First-principles data

crystal	symmetry	theory	result
Hf2CuGa	Amm2, No. 38	PET-OMat-S (machine-learned potential)	cell volume V (8 atoms) 143.2 Å³
CaMg2Sb2	P-3m1, No. 164	r2SCAN	volume of the conventional unit cell 142.3 Å³; number of formula units Z 1
zinc-blende SrO	F-43m	r2SCAN	cell volume V 174.2 Å³; number of formula units Z 4
RbLiFBr	R3m, No. 160	RPBE	volume of the conventional unit cell (hexagonal axes) 319.6 Å³; number of atoms in the cell 12; volume per atom 26.63 Å³
InAlS2	I4/mcm, No. 140	HSE06	unit-cell volume 375.4 Å³; number of atoms in the cell 16
GaAl6As6Sb	R3m, No. 160	PBE	unit cell volume (hexagonal axes) 1028 Å³; number of atoms in the cell 42
WMo	Cmmm, No. 65	PET-MAD-S 1.6 (machine-learned potential)	volume of the conventional unit cell 63.44 Å³; number of atoms in the cell 4; volume per atom 15.86 Å³
OsO2	P42/mnm	BLYP	unit cell volume 67.50 Å³; number of atoms in the cell 6